[r2SCAN+rVV10] Ga5As3Se3 (Pmm2), at 300 K: lattice component of thermal conductivity (κl) = 9.9 W m-1 K-1, κ_lat without phonon-isotope scattering = 10 W m-1 K-1, lattice contribution to the thermal conductivity with 100 nm grains = 5.4 W m-1 K-1, lattice contribution to the thermal diffusivity = 6.0 mm²/s, CV/V = 1.64 MJ/(m³ K), heat-capacity-weighted anharmonic linewidth-to-frequency ratio in percent = 0.72